Simulation summary

r²SCAN gives ScYO2S (space group P4mm) a heat capacity at constant volume (50 K) of 14.5 J/(mol K), a heat capacity at constant volume (100 K) of 44.5 J/(mol K), a heat capacity at constant volume (200 K) of 83.0 J/(mol K), a heat capacity at constant volume (298 K) of 101.0 J/(mol K), a heat capacity at constant volume (600 K) of 117.5 J/(mol K) and a heat capacity at constant volume (1000 K) of 122.0 J/(mol K).
r²SCAN gives 3R-CaGe2 (space group R-3m) a distance to the convex hull of 0.0 meV/atom, an E_coh of 3.84 eV atom⁻¹, a total density of states (TDOS) at E_F of 0.15 per eV per atom, an unrenormalized Sommerfeld coefficient γ_0 of 1.05 mJ/(mol K²) and a calculated density of 4.29 g cm⁻³.
r²SCAN predicts that Ni3Co3W2 (space group R32) has a distance to the convex hull of 153 meV/atom, an E_coh of 5.39 eV atom⁻¹, a total density of states (TDOS) at E_F of 0.63 per eV per atom, an unrenormalized Sommerfeld coefficient γ_0 of 11.92 mJ/(mol K²), a calculated density of 12.79 g cm⁻³ and a formation energy with SOC of 0.127 eV atom⁻¹.
r²SCAN+U predicts that cobalt metastannate (CoSnO3) (space group R3c) has a heat capacity at constant volume (50 K) of 11.0 J/(mol K), a heat capacity at constant volume (100 K) of 37.5 J/(mol K), a heat capacity at constant volume (200 K) of 76.5 J/(mol K), a heat capacity at constant volume (298 K) of 96.5 J/(mol K), a heat capacity at constant volume (600 K) of 116.0 J/(mol K) and a heat capacity at constant volume (1000 K) of 121.5 J/(mol K).
r²SCAN gives PaCsF6 (space group R-3) a S_vib(50 K) of 58.4 J/(mol K), a S_vib(100 K) of 127.2 J/(mol K), a S_vib(200 K) of 224.8 J/(mol K), a S_vib(298 K) of 292.0 J/(mol K), a S_vib(600 K) of 421.6 J/(mol K) and a S_vib(1000 K) of 521.6 J/(mol K).
PBEsol+DMFT predicts that ZnNi2Sc3 (space group P4/mmm) has a coefficient of the T-linear term in the electronic heat capacity of 10.038 mJ/(mol K²).
PBEsol+DMFT predicts that a (10-10) surface slab of SnCo (ca. 10 Å thick, outermost tin exchanged for lead) has a coefficient of the T-linear term in the electronic heat capacity of 7.274 mJ/(mol K²).
r²SCAN gives U2RhC2 (space group I4/mmm) a heat capacity at constant volume (50 K) of 35.5 J/(mol K), a heat capacity at constant volume (100 K) of 65.0 J/(mol K), a heat capacity at constant volume (200 K) of 94.5 J/(mol K), a heat capacity at constant volume (298 K) of 108.0 J/(mol K), a heat capacity at constant volume (600 K) of 120.0 J/(mol K) and a heat capacity at constant volume (1000 K) of 123.0 J/(mol K).
r²SCAN+U predicts that NiAsO2 (space group R-3m) has a distance to the convex hull of 308 meV/atom, a total density of states (TDOS) at E_F of 0.21 per eV per atom, an unrenormalized Sommerfeld coefficient γ_0 of 2.00 mJ/(mol K²) and a calculated density of 6.01 g cm⁻³.
PBEsol+DMFT predicts that GaNiIrMg (space group I-4m2) has a coefficient of the T-linear term in the electronic heat capacity of 5.028 mJ/(mol K²).
PBEsol+DMFT gives VSiC2 (space group R3m) (keeping the MoSiC2 lattice) a coefficient of the T-linear term in the electronic heat capacity of 7.952 mJ/(mol K²).
r²SCAN predicts that Sn3PtTi12 (space group Pmmm) has a distance to the convex hull of 10 meV/atom, an E_coh of 4.90 eV atom⁻¹, a total density of states (TDOS) at E_F of 0.76 per eV per atom, an unrenormalized Sommerfeld coefficient γ_0 of 28.5 mJ/(mol K²), a calculated density of 6.71 g cm⁻³ and a formation energy with SOC of -0.423 eV atom⁻¹.
r²SCAN predicts that CuTaHf (space group P4/nmm) has a distance to the convex hull of 52 meV/atom, an E_coh of 6.14 eV atom⁻¹, a total density of states (TDOS) at E_F of 0.78 per eV per atom, an unrenormalized Sommerfeld coefficient γ_0 of 5.55 mJ/(mol K²), a calculated density of 13.66 g cm⁻³ and a formation energy with SOC of -0.070 eV atom⁻¹.
r²SCAN, harmonic gives V2TaC (space group Cmcm) an upper-to-lower edge frequency ratio of the lowest phonon band gap (r2SCAN, 1 if no gap) of 1.02, a vibrational zero-point energy at the r²SCAN level of 58.4 meV/atom and a r2SCAN phonon entropy S_ph(298 K) of 80.8 J/(mol K).
PBEsol+DMFT gives Pd6YSb (space group P4/mmm) (-1.2% [001] uniaxial strain) a coefficient of the T-linear term in the electronic heat capacity of 11.480 mJ/(mol K²).
r²SCAN gives V2ScYO8 (space group I-4m2) a mean coefficient of linear thermal expansion at T = 300 K of 4.973 ppm/K, an α_⊥c(300 K) of 2.011 ppm/K, a c-axis coefficient of thermal expansion (CTE) at 300 K of 10.90 ppm/K, a macroscopic Grüneisen parameter at 300 K of 0.912, a Cp (300 K) of 221.2 J/(mol K) and an entropy at 298.15 K of 223.4 J/(mol K).
r²SCAN predicts that BaEuCd4 (space group P6/mmm) has a distance to the convex hull of 0.0 meV/atom, an E_coh of 1.80 eV atom⁻¹, a total density of states (TDOS) at E_F of 0.68 per eV per atom, an unrenormalized Sommerfeld coefficient γ_0 of 9.60 mJ/(mol K²) and a calculated density of 6.78 g cm⁻³.
r²SCAN gives Ru3Nb3Ta2 (space group R3m) a distance to the convex hull of 7 meV/atom, an E_coh of 7.10 eV atom⁻¹, a total density of states (TDOS) at E_F of 0.36 per eV per atom, an unrenormalized Sommerfeld coefficient γ_0 of 6.80 mJ/(mol K²), a calculated density of 12.13 g cm⁻³ and a formation energy with SOC of -0.338 eV atom⁻¹.
a learned potential, quasi-harmonic to first order, at constant pressure, without any electrons' part, on a structure that the potential relaxed and DFT didn't gives GaZn2CuTe4 (space group I-42m) a heat capacity at constant pressure at 300 K by a learned potential of 192.8 J/(mol K).
r²SCAN gives Al9Ir2Y3 (space group Immm) a distance to the convex hull of 98 meV/atom, an E_coh of 4.93 eV atom⁻¹, a total density of states (TDOS) at E_F of 0.24 per eV per atom, an unrenormalized Sommerfeld coefficient γ_0 of 7.8 mJ/(mol K²), a calculated density of 5.84 g cm⁻³ and a formation energy with SOC of -0.716 eV atom⁻¹.
r²SCAN gives AlZnTi (space group Imma) a distance to the convex hull of 18 meV/atom, an E_coh of 3.62 eV atom⁻¹, a total density of states (TDOS) at E_F of 0.45 per eV per atom, an unrenormalized Sommerfeld coefficient γ_0 of 3.21 mJ/(mol K²) and a calculated density of 5.10 g cm⁻³.
r²SCAN predicts that Pt2La6C (space group P2_1/c) has a distance to the convex hull of 24 meV/atom, an E_coh of 5.40 eV atom⁻¹, a total density of states (TDOS) at E_F of 0.97 per eV per atom, an unrenormalized Sommerfeld coefficient γ_0 of 20.43 mJ/(mol K²), a calculated density of 7.85 g cm⁻³ and a formation energy with SOC of -0.660 eV atom⁻¹.
r²SCAN predicts that MnZn3Se4 (space group P-43m) has a heat capacity at constant volume (50 K) of 67.2 J/(mol K), a heat capacity at constant volume (100 K) of 133.6 J/(mol K), a heat capacity at constant volume (200 K) of 178.4 J/(mol K), a heat capacity at constant volume (298 K) of 189.6 J/(mol K), a heat capacity at constant volume (600 K) of 196.8 J/(mol K) and a heat capacity at constant volume (1000 K) of 198.4 J/(mol K).
r²SCAN+rVV10 predicts that Sn2Sr5As6 (space group Pbam) has a S_vib(50 K) of 69 J/(mol K), a S_vib(100 K) of 203 J/(mol K), a S_vib(200 K) of 395 J/(mol K), a S_vib(298 K) of 519 J/(mol K), a S_vib(600 K) of 741 J/(mol K) and a S_vib(1000 K) of 906 J/(mol K).
r²SCAN+rVV10 gives TcNa3Br8 (space group C222) a distance to the convex hull of 84 meV/atom, an E_coh of 2.88 eV atom⁻¹, a total density of states (TDOS) at E_F of 0.31 per eV per atom, an unrenormalized Sommerfeld coefficient γ_0 of 8.8 mJ/(mol K²) and a calculated density of 3.80 g cm⁻³.
r²SCAN gives Ir2CoMo (space group Amm2) a distance to the convex hull of 43 meV/atom, an E_coh of 6.38 eV atom⁻¹, a total density of states (TDOS) at E_F of 0.58 per eV per atom, an unrenormalized Sommerfeld coefficient γ_0 of 5.44 mJ/(mol K²), a calculated density of 16.37 g cm⁻³ and a formation energy with SOC of -0.229 eV atom⁻¹.
r²SCAN predicts that AuPd2Y3 (space group Cmmm) has a distance to the convex hull of 43 meV/atom, an E_coh of 4.89 eV atom⁻¹, a total density of states (TDOS) at E_F of 0.63 per eV per atom, an unrenormalized Sommerfeld coefficient γ_0 of 8.88 mJ/(mol K²), a calculated density of 8.52 g cm⁻³ and a formation energy with SOC of -0.902 eV atom⁻¹.
r²SCAN gives Cu4CaAs2 (space group P4_2/mnm) a distance to the convex hull of 0.0 meV/atom, an E_coh of 3.77 eV atom⁻¹, a total density of states (TDOS) at E_F of 0.19 per eV per atom, an unrenormalized Sommerfeld coefficient γ_0 of 3.15 mJ/(mol K²) and a calculated density of 6.82 g cm⁻³.
r²SCAN predicts that ZnCu4Ni3 (space group C2/m) has a distance to the convex hull of 46 meV/atom, an E_coh of 3.89 eV atom⁻¹, a total density of states (TDOS) at E_F of 0.47 per eV per atom, an unrenormalized Sommerfeld coefficient γ_0 of 8.88 mJ/(mol K²) and a calculated density of 9.19 g cm⁻³.
r²SCAN gives barium monogermanide (BaGe) (space group Cmcm) a heat capacity at constant volume (50 K) of 27.0 J/(mol K), a heat capacity at constant volume (100 K) of 41.6 J/(mol K), a heat capacity at constant volume (200 K) of 47.6 J/(mol K), a heat capacity at constant volume (298 K) of 48.8 J/(mol K), a heat capacity at constant volume (600 K) of 49.6 J/(mol K) and a heat capacity at constant volume (1000 K) of 49.8 J/(mol K).
r²SCAN predicts that Zr5AsP4 (space group Immm) has a distance to the convex hull of 72 meV/atom, an E_coh of 5.95 eV atom⁻¹, a total density of states (TDOS) at E_F of 0.45 per eV per atom, an unrenormalized Sommerfeld coefficient γ_0 of 10.6 mJ/(mol K²) and a calculated density of 5.76 g cm⁻³.
r²SCAN gives MoMn2Si (space group Fm-3m) a lowest zone-center optical phonon frequency (negative if imaginary) of 217.9 cm⁻¹, a mean coefficient of linear thermal expansion at T = 300 K of 6.493 ppm/K, a macroscopic Grüneisen parameter at 300 K of 1.807, a Cp (300 K) of 88.60 J/(mol K) and an entropy at 298.15 K of 87.76 J/(mol K).